At the SOGGA level, lead manganese oxide (PbMn₂O₆) in P3̄1m (remark: not the ground state) shows a formation energy per atom of -1.47 eV per atom.